First-principles data

We ran r2SCAN on MgVCo2 [Fm-3m] and found that its cell volume V is 200.0 Å³, its number of atoms in the cell is 16 and its volume per atom is 12.50 Å³.